orthorhombic BeSiAs2 [Pmc21], point defect H_i
functional: r²SCAN+rVV10, against HSE06's band edges
donor level below the CBM: 0.65 eV
energy of the defect's acceptor level (E_VBM = 0): 0.56 eV
ionisation energy of the defect's deepest level with respect to the closer band edge: 0.56 eV
defect formation energy of interstitial hydrogen in the +1 charge state for E_F at the top of the valence band: 1.54 eV